Calculated properties

compound & symmetry & theory & result \\
\hline
Ir$_{4}$RuTi$_{5}$ & P4/mmm & r²SCAN & average volume of titanium atoms by Bader partitioning 8.9 Å³; average volume of ruthenium atoms by Bader partitioning 19.8 Å³; average volume of iridium atoms by Bader partitioning 20.9 Å³ \\
LaY2Pd9 & R-3m & r²SCAN & average volume of lanthanum atoms by Bader partitioning 21.3 Å³; average volume of yttrium atoms by Bader partitioning 15.4 Å³; average volume of palladium atoms by Bader partitioning 18.9 Å³ \\